First-principles data

DFT (r2SCAN) predicts that Pd2PtAu (R3m) has an E above hull of 58 meV atom⁻¹, a cohesive energy of 4.34 eV atom⁻¹, a DOS at the Fermi level of 1.12 per eV per atom, a γ_band of 10.56 mJ/(mol K²), a crystal density of 16.03 g/cm^3 and a formation energy with SOC of -0.027 eV atom⁻¹.
DFT (r2SCAN) predicts that η-manganese(II) nitride (Mn3N2) has a heat capacity at 50 K and constant volume of 12.5 J/(mol K), a heat capacity at 100 K and constant volume of 43.5 J/(mol K), a heat capacity at 200 K and constant volume of 83.5 J/(mol K), a heat capacity at 298 K and constant volume of 101.5 J/(mol K), a heat capacity at 600 K and constant volume of 118.0 J/(mol K) and a heat capacity at 1000 K and constant volume of 122.0 J/(mol K). When it is measured, the heat capacity is 29.1 cal/(mol K) (293 K).